Compound & Space group & System & Functional & Remark & Result \\
\hline
C2/m CuAl(10-1) on Pnma Sr2Si(010) & - & - & r²SCAN+rVV10 & this method failed a lab check: work of separation & separation work 2.11 J/m2 \\
Co2FeSi(110) deposited on Ga2Se3(010) & - & - & r²SCAN+rVV10 & this method failed a lab check: work of separation & separation work 1.46 J/m2 \\
Y5CoSe4 & No. 87 & - & DFT-r2SCAN & - & orbital-resolved DOS at EF for Y 4d (eV⁻¹ per Y atom) 0.18; orbital-resolved DOS at EF for Co 3d (eV⁻¹ per Co atom) 0.097; orbital-resolved DOS at EF for Se 4p (eV⁻¹ per Se atom) 0.018 \\
K2CaCdP2 & No. 115 & - & DFT-HSE06 & - & computed band gap Eg 1.74 eV \\
CoRu3 & No. 59 & - & DFT-r2SCAN & - & plasma energy ħω_p 3.62 eV; rms Fermi velocity ⟨v_F²⟩^(1/2) 2.65 ×10⁵ m/s; product of resistivity and mean free path 11.1 ×10⁻¹⁶ Ω m²; minimum plasma energy ħω_p 3.03 eV; highest plasma frequency ωp in any direction 4.19 eV; resistivity scaling figure of merit ρλ for the best axis 7.95 ×10⁻¹⁶ Ω m² \\
cesium vanadium trichloride & No. 194 & - & r²SCAN+U+rVV10 & - & single-axis rms displacement u_rms (Cs, 298 K) 0.154 Å; single-axis rms displacement u_rms (V, 298 K) 0.114 Å; single-axis rms displacement u_rms (Cl, 298 K) 0.132 Å \\
HfZrInGa & No. 99 & - & TPSS & - & V/N 19.8 A^3/atom \\
CaScAlSiO6 & No. 5 & - & DFT-r2SCAN & - & Sc 3d orbital occupancy per atom 1.2; normalized first moment of the occupied Sc 3d projected density of states about the VBM -2.55 eV; Al 3p orbital occupancy per atom 0.7; normalized first moment of the occupied Al 3p projected density of states about the VBM -3.26 eV; Si 3p orbital occupancy per atom 0.9; normalized first moment of the occupied Si 3p projected density of states about the VBM -4.30 eV \\
FeAl2F9 & No. 164 & - & DFT-HSE06 & - & maximum absolute site-projected moment within Fe spheres 4.16 μB \\
cubic ZnS(110)/CuGaS2(110) junction & - & - & DFT-HSE06 & - & VBO (film relative to the substrate) -0.95 eV \\
La4RuCu & No. 15 & - & DFT-r2SCAN & - & EFG Vzz (Ru) 12.5 ×10²¹ V/m²; ηQ(Ru) 0.22; modulus of the ruthenium nuclear quadrupole coupling e²Qq/h 139 MHz; highest Ru NQR frequency 41.2 MHz; EFG Vzz (Cu) 1.38 ×10²¹ V/m²; ηQ(Cu) 0.22 \\
Hf2SnGeO8 & No. 65 & - & SG4 & - & computed band gap Eg 1.97 eV \\
Sr4SnTe5 & I4/mmm & - & r²SCAN+rVV10 & - & electron effective mass for density of states calculations 0.78 m0; effective density of states in the conduction band at 300 K 1.7e+19 cm^-3; energy separation to the next conduction band 0.20 eV; valence-band hole effective mass 0.17 m0; valence band DOS mass 0.70 m0; effective density of states in the valence band at 300 K 1.5e+19 cm^-3 \\
GeInSbSe & No. 156 & - & SevenNet-0+D3(BJ) (machine-learned potential) & - & V/N 28.5 A^3/atom \\
K3P6N11 & No. 213 & oxygen at the nitrogen position, crystallographic site 12d, x/a = 0.12, y/b = 0.2, z/c = 0.45 & r²SCAN with HSE06 band edges & - & (−/+) CTL above the VBM 3.59 eV; (−/+) CTL below the CBM 1.81 eV \\
aluminum selenide & No. 9 & interstitial aluminum, at the allowed chemical potentials that minimize its formation energy & r²SCAN with HSE06 band edges & further charges may be stable & midgap formation energy 1.98 eV \\